Computed values

[hybrid DFT (HSE06)] FrNi(SeO4)2 (space group P-1): calculated minimum direct energy gap = 2.29 eV, calculated electronic band gap Eg with SOC included = 2.20 eV